Si: silicon with 1 In and 2 Si added, in charge state +2, structure dcfeae
functional: r2SCAN
energy difference ΔE with respect to the starting configuration: -0.27 eV